Computed values

We ran r2SCAN on Al4CoSc5 [P4/mmm, #123] and found that its formation energy is -0.46 eV per atom.